| Compound | Symmetry | Theory | 50 K vibrational entropy [J/(mol K)] | 100 K vibrational entropy [J/(mol K)] | 200 K vibrational entropy [J/(mol K)] | 298 K vibrational entropy [J/(mol K)] | 600 K vibrational entropy [J/(mol K)] | 1000 K vibrational entropy [J/(mol K)] |
|---|---|---|---|---|---|---|---|---|
| Mn3Sn2 | Pnma, #62 | r²SCAN | 20.0 | 64.0 | 134.0 | 180.5 | 265.5 | 328.5 |